First-principles data

Formula & Space group & Method & Result \\
\hline
Ba2CaSn6 & P-3m1 & r2SCAN meta-GGA & interband ε2 (3 eV) 16; interband ε2 (5 eV) 4.5 \\
Cu$_{4}$PdPt$_{4}$ & I4/mmm & r2SCAN meta-GGA & interband ε2 (3 eV) 12; interband ε2 (5 eV) 5.0 \\
Bi$_{2}$PdSr & Cmcm & r2SCAN+rVV10 & interband ε2 (0.5 eV) 63; interband ε2 (0.75 eV) 40; interband ε2 (1 eV) 26; interband ε2 (1.25 eV) 17; interband ε2 (1.5 eV) 14; interband ε2 (2 eV) 12 \\
Mg4NiAg3 & P4/mmm & r2SCAN meta-GGA & interband ε2 (0.5 eV) 61; interband ε2 (0.75 eV) 27; interband ε2 (1 eV) 13; interband ε2 (1.25 eV) 9.7; interband ε2 (1.5 eV) 11; interband ε2 (2 eV) 16 \\